First-principles data

BiInSe2 (space group C2/m), hole transport by HSE06+SOC → Seebeck coefficient at 600 K (doping 1e+18 per cm³) 29 μV/K, Seebeck coefficient at 600 K (doping 1e+19 per cm³) 31 μV/K, Seebeck coefficient at 600 K (doping 1e+20 per cm³) 42 μV/K, Seebeck coefficient at 600 K (doping 1e+21 per cm³) 13 μV/K
BaSnV2O8 (space group C2/m), hole transport by HSE06+SOC → Seebeck coefficient at 600 K (doping 1e+18 per cm³) 743 μV/K, Seebeck coefficient at 600 K (doping 1e+19 per cm³) 545 μV/K, Seebeck coefficient at 600 K (doping 1e+20 per cm³) 348 μV/K, Seebeck coefficient at 600 K (doping 1e+21 per cm³) 162 μV/K
YAgOTe (space group P4/nmm), holes by HSE06+SOC → Seebeck coefficient at 600 K (doping 1e+18 per cm³) 626 μV/K, Seebeck coefficient at 600 K (doping 1e+19 per cm³) 432 μV/K, Seebeck coefficient at 600 K (doping 1e+20 per cm³) 264 μV/K, Seebeck coefficient at 600 K (doping 1e+21 per cm³) 118 μV/K
Ba9Ge4O (space group I4/m), electron transport by r2SCAN+SOC (remark: The undoped crystal's own electrons and holes change the coefficient by 10 μV/K or more up to 10¹⁹ per cm³ at 600 K and up to 10²⁰ at 900 K, and the second set's often at heavier doping and lower temperature too. Those values hang on the gap, and on giving electrons and holes the same relaxation time. r2SCAN usually makes a gap too narrow. HSE06 gives these bands a gap of 0.39 eV) → Seebeck coefficient at 600 K (doping 1e+18 per cm³) -234 μV/K, Seebeck coefficient at 600 K (doping 1e+19 per cm³) -297 μV/K, Seebeck coefficient at 600 K (doping 1e+20 per cm³) -178 μV/K, Seebeck coefficient at 600 K (doping 1e+21 per cm³) -59 μV/K
CuIn3P2Te2 (space group P-4m2), hole transport by HSE06+SOC → Seebeck coefficient at 600 K (doping 1e+18 per cm³) 513 μV/K, Seebeck coefficient at 600 K (doping 1e+19 per cm³) 325 μV/K, Seebeck coefficient at 600 K (doping 1e+20 per cm³) 178 μV/K, Seebeck coefficient at 600 K (doping 1e+21 per cm³) 79 μV/K
SrLaAgSe2S (space group Cmcm), hole transport by r2SCAN+SOC → Seebeck coefficient at 600 K (doping 1e+18 per cm³) 662 μV/K, Seebeck coefficient at 600 K (doping 1e+19 per cm³) 464 μV/K, Seebeck coefficient at 600 K (doping 1e+20 per cm³) 272 μV/K, Seebeck coefficient at 600 K (doping 1e+21 per cm³) 121 μV/K
Na2ZnGe2S6 (space group Cc), electron transport by r2SCAN+SOC → Seebeck coefficient at 600 K (doping 1e+18 per cm³) -616 μV/K, Seebeck coefficient at 600 K (doping 1e+19 per cm³) -418 μV/K, Seebeck coefficient at 600 K (doping 1e+20 per cm³) -223 μV/K, Seebeck coefficient at 600 K (doping 1e+21 per cm³) -48 μV/K
CuGe2P3 (space group Cc), electron transport by r2SCAN+SOC (remark: The undoped crystal's own electrons and holes change the coefficient by 10 μV/K or more up to 10¹⁸ per cm³ at 300 K, up to 10¹⁹ at 600 K and up to 10²⁰ at 900 K, and the second set's often at heavier doping and lower temperature too. Those values hang on the gap, and on giving electrons and holes the same relaxation time. r2SCAN usually makes a gap too narrow. HSE06 gives these bands a gap of 0.64 eV) → Seebeck coefficient at 600 K (doping 1e+18 per cm³) -48 μV/K, Seebeck coefficient at 600 K (doping 1e+19 per cm³) -201 μV/K, Seebeck coefficient at 600 K (doping 1e+20 per cm³) -127 μV/K, Seebeck coefficient at 600 K (doping 1e+21 per cm³) -80 μV/K
Mg2PdO4 (space group Imma), electron transport by r2SCAN+SOC (remark: The undoped crystal's own electrons and holes change the coefficient by 10 μV/K or more up to 10¹⁸ per cm³ at 900 K, and the second set's often at heavier doping and lower temperature too. Those values hang on the gap, and on giving electrons and holes the same relaxation time. r2SCAN usually makes a gap too narrow. HSE06 gives these bands a gap of 2.47 eV) → Seebeck coefficient at 600 K (doping 1e+18 per cm³) -684 μV/K, Seebeck coefficient at 600 K (doping 1e+19 per cm³) -486 μV/K, Seebeck coefficient at 600 K (doping 1e+20 per cm³) -293 μV/K, Seebeck coefficient at 600 K (doping 1e+21 per cm³) -127 μV/K
BaZnO2 (space group Cmcm), electron transport by r2SCAN+SOC → Seebeck coefficient at 600 K (doping 1e+18 per cm³) -453 μV/K, Seebeck coefficient at 600 K (doping 1e+19 per cm³) -259 μV/K, Seebeck coefficient at 600 K (doping 1e+20 per cm³) -98 μV/K
BiO2 (space group C2/c), electron transport by r2SCAN+SOC → Seebeck coefficient at 600 K (doping 1e+18 per cm³) -624 μV/K, Seebeck coefficient at 600 K (doping 1e+19 per cm³) -426 μV/K, Seebeck coefficient at 600 K (doping 1e+20 per cm³) -234 μV/K, Seebeck coefficient at 600 K (doping 1e+21 per cm³) -74 μV/K
Ba2Si (space group Pnma), electron transport by r2SCAN+SOC (remark: The undoped crystal's own electrons and holes change the coefficient by 10 μV/K or more up to 10¹⁸ per cm³ at 300 K, up to 10¹⁹ at 600 K and up to 10²⁰ at 900 K, and the second set's often at heavier doping and lower temperature too. Those values hang on the gap, and on giving electrons and holes the same relaxation time. r2SCAN usually makes a gap too narrow. HSE06 gives these bands a gap of 0.32 eV) → Seebeck coefficient at 600 K (doping 1e+18 per cm³) -40 μV/K, Seebeck coefficient at 600 K (doping 1e+19 per cm³) -159 μV/K, Seebeck coefficient at 600 K (doping 1e+20 per cm³) -114 μV/K, Seebeck coefficient at 600 K (doping 1e+21 per cm³) -54 μV/K
Ba3Ge2N2 (space group P2_1/m), hole transport by r2SCAN+SOC (remark: The undoped crystal's own electrons and holes change the coefficient by 10 μV/K or more up to 10²¹ per cm³ at 300 K, up to 10²¹ at 600 K and up to 10²¹ at 900 K, and the second set's often at heavier doping and lower temperature too. Those values, of which some even have their sign reversed, hang on the overlap, and on giving electrons and holes the same relaxation time. r2SCAN can close a real gap. HSE06 gives these bands no gap) → Seebeck coefficient at 600 K (doping 1e+18 per cm³) -14 μV/K, Seebeck coefficient at 600 K (doping 1e+19 per cm³) -14 μV/K, Seebeck coefficient at 600 K (doping 1e+20 per cm³) -14 μV/K, Seebeck coefficient at 600 K (doping 1e+21 per cm³) -24 μV/K
In6S7 (space group P2_1/m), hole transport by HSE06+SOC → Seebeck coefficient at 600 K (doping 1e+18 per cm³) 492 μV/K, Seebeck coefficient at 600 K (doping 1e+19 per cm³) 297 μV/K, Seebeck coefficient at 600 K (doping 1e+20 per cm³) 124 μV/K
delafossite CuRhO2 (space group R-3m), holes by HSE06+SOC → Seebeck coefficient at 600 K (doping 1e+18 per cm³) 810 μV/K, Seebeck coefficient at 600 K (doping 1e+19 per cm³) 612 μV/K, Seebeck coefficient at 600 K (doping 1e+20 per cm³) 414 μV/K, Seebeck coefficient at 600 K (doping 1e+21 per cm³) 217 μV/K
Ag2CdSiSe3S (space group Cm), hole transport by HSE06+SOC → Seebeck coefficient at 600 K (doping 1e+18 per cm³) 644 μV/K, Seebeck coefficient at 600 K (doping 1e+19 per cm³) 447 μV/K, Seebeck coefficient at 600 K (doping 1e+20 per cm³) 258 μV/K, Seebeck coefficient at 600 K (doping 1e+21 per cm³) 109 μV/K